Task: estimate the DFT-r2SCAN result for tetragonal Th$_{4}$Fe$_{13}$Sn$_{5}$ intermetallic [P4/mbm].
Answer: Fe–Fe nearest-neighbor distance 2.44 Å, Fe–Sn nearest-neighbor distance 2.60 Å, Th–Sn nearest-neighbor distance 3.13 Å and Th–Fe nearest-neighbor distance 3.20 Å

Q: What does DFT-r2SCAN give for orthorhombic tantalum niobium silicide TaNb$_{2}$Si$_{6}$ [C222]?
A: The formation energy from the elements is -0.5 eV atom⁻¹.

Task: estimate the MACE-MPA-0 (machine-learned potential) result for Pt4AgTi5 [Pmmm].
Answer: bulk elastic modulus 175 GPa

Task: estimate the DFT-HSE06 result for N on O's site in AgCoO2 [P63/mmc] (site 4f at 1/3 2/3 0.16).
Answer: (0/−) charge transition level above the VBM 1.04 eV and (0/−) charge transition level below the CBM 1.72 eV

Task: estimate the DFT (LDA) result for Mn2SiO4 [Pnma].
Answer: elastic stiffness constant C$_{33}$ 261 GPa, elastic stiffness constant C$_{44}$ 41.9 GPa and elastic stiffness constant C$_{66}$ 33.7 GPa

Task: estimate the r2SCAN+rVV10 result for orthorhombic barium indium arsenide Ba$_{3}$InAs$_{3}$ [Pnma].
Answer: single-crystal elastic constant C44 24.4 GPa, single-crystal elastic constant C55 20.2 GPa and single-crystal elastic constant C66 20.0 GPa

Task: estimate the DFT-r2SCAN result for rhombohedral manganese zinc nitride Mn$_{2}$ZnN [R3m].
Answer: (ρλ)_max (worst transport axis) 47.4 ×10⁻¹⁶ Ω m²

Q: What does r2SCAN with HSE06 band edges give for a $\mathrm{W_{Sb}}$ center in cubic AgK$_{2}$Sb$_{3}$O$_{9}$ [Pn$\bar{3}$] (remark: further charges may be stable)?
A: The (+/0) charge transition level above the VBM is 2.28 eV and the (+/0) charge transition level below the CBM is 0.64 eV.

Task: estimate the EAM (force field) result for hexagonal close-packed aluminum (-0.8% uniaxial strain along [0001]).
Answer: ΔE vs. the undeformed cell 0.150 meV/atom and σ (uniaxial, tension positive) -0.349 GPa

Q: What does DFT-r2SCAN give for orthorhombic lithium peroxide (Li$_{2}$O$_{2}$) [Immm]?
A: The formation energy from the elements is -1.5 eV atom⁻¹.
In experiments on Li2O2 (P63/mmc), the formation enthalpy is -151.9 kcal/mol (298 K).

Task: estimate the DFT-r2SCAN result for cubic magnesium manganese oxide Mg$_{3}$MnO$_{4}$ [Pm$\bar{3}$m].
Answer: Néel temperature T$_{N}$ 297 K, mean-field critical temperature 413 K, Θ$_{CW}$ -437 K and spin wave (SW) bandwidth W$_{SW}$ 44 meV

Q: What does DFT-r2SCAN give for ScTi4N5 [R-3m]?
A: The D$_{calc}$ is 5.19 g/cm^3, the E$_{coh}$ is 6.66 eV atom⁻¹ and the density of states at the Fermi level is 0.376 per eV per atom.